Calculated properties

| crystal | method | remark | result | experiment |
|---|---|---|---|---|
| KPrO2(0001) (R-3m) on top of SrF2(111) (Fm-3m) | r2SCAN+rVV10 with HSE06 band edges | 4f levels left out | valence band offset of the film with respect to the substrate 7.01 eV; conduction band offset of the film with respect to the substrate 2.97 eV | - |
| P63mc ZnS(10-10) on Pmn21 Cu2HgSiS4(010) | r2SCAN+rVV10 with HSE06 band edges | - | valence band offset of the film with respect to the substrate -0.609 eV; conduction band offset of the film with respect to the substrate 1.19 eV | - |
| ZnF2(100) (P42/mnm) on top of AuI(001) (P42/ncm), fit 2 | r2SCAN+rVV10 with HSE06 band edges | - | valence band offset of the film with respect to the substrate -5.18 eV; conduction band offset of the film with respect to the substrate -1.12 eV | - |
| CdZnTe2(112) (P-4m2) [zincblende (110)] on top of InGaSb2(112) (P-4m2) [zincblende (110)], fit 2 | r2SCAN+rVV10 with dielectric-dependent hybrid r2SCAN band edges | not checked against measurements | valence band offset of the film with respect to the substrate -0.92 eV; conduction band offset of the film with respect to the substrate 0.84 eV | - |
| ScVO4(100) (I41/amd) on top of MgB7(011) (Imma) | r2SCAN+rVV10 with HSE06 band edges | - | valence band offset of the film with respect to the substrate -3.00 eV; conduction band offset of the film with respect to the substrate -1.02 eV | - |
| ZnSe(110) (F-43m) on top of Sb2S3(100) (Pnma) | r2SCAN+rVV10 with HSE06 band edges | - | valence band offset of the film with respect to the substrate 0.572 eV; conduction band offset of the film with respect to the substrate 1.13 eV | - |
| Mg3Sb2(10-11) (P-3m1) on top of KCl(100) (Fm-3m), fit 2 | r2SCAN+rVV10 with HSE06 band edges | - | valence band offset of the film with respect to the substrate 4.53 eV; conduction band offset of the film with respect to the substrate -1.55 eV | - |
| ZrO2(100) (P42/nmc) on top of Ca2Al2O5(010) (Ima2) | r2SCAN+rVV10 with HSE06 band edges | - | valence band offset of the film with respect to the substrate -0.49 eV; conduction band offset of the film with respect to the substrate -0.09 eV | - |
| MgI2(0001) (P-3m1) on top of AlAs(111)A (F-43m) | r2SCAN+rVV10 with HSE06 band edges | - | valence band offset of the film with respect to the substrate -2.22 eV; conduction band offset of the film with respect to the substrate -0.06 eV | - |
| P4/nmm BiOCl(001) on P21/m Bi2In4S9(100) | r2SCAN+rVV10 with HSE06 band edges | - | valence band offset of the film with respect to the substrate -1.35 eV; conduction band offset of the film with respect to the substrate -0.296 eV | - |
| BP(100) (F-43m) on top of Lu2O3(100) (Ia-3) | r2SCAN+rVV10 with HSE06 band edges | - | valence band offset of the film with respect to the substrate 3.45 eV; conduction band offset of the film with respect to the substrate -0.315 eV | - |
| Ge(100) (Fd-3m) on top of Si(100) (Fd-3m), fit 2 | r2SCAN+rVV10 | - | valence band offset of the film with respect to the substrate 0.66 eV | the interface of Si with Ge: valence band offset 0.2 eV (Ge's edge is the higher, (111) face, thin Ge overlayer on (111) Si, varies with sample preparation, probably not pseudomorphic, photoemission spectroscopy) |
| KErTe2(0001) (R-3m) on top of Bi2Te2Se(0001) (R-3m) | r2SCAN+rVV10 with HSE06 band edges | 4f levels left out | valence band offset of the film with respect to the substrate 1.25 eV; conduction band offset of the film with respect to the substrate 2.60 eV | - |
| I-42d MgGeAs2(001) on I-42d CuAlTe2(001), fit 2 | r2SCAN+rVV10 with HSE06 band edges | not checked against measurements | valence band offset of the film with respect to the substrate -0.40 eV; conduction band offset of the film with respect to the substrate -0.99 eV | - |
| Fm-3m MgO(100) on P-6m2 InSe(0001) | r2SCAN+rVV10 with HSE06 band edges | - | valence band offset of the film with respect to the substrate -0.539 eV; conduction band offset of the film with respect to the substrate 5.05 eV | - |
| F-43m AlAs(110) on F-43m GaP(110) | r2SCAN+rVV10 | - | valence band offset of the film with respect to the substrate 0.04 eV | - |